r2SCAN predicts that the (10-10) facet of Sn2In2AuSb [R-3m] (d_slab = 9.2 Å) has a calculated band gap of 0.00 eV. r2SCAN+rVV10 gives Ag4TeS5 [P-1] a calculated band gap of 0.92 eV.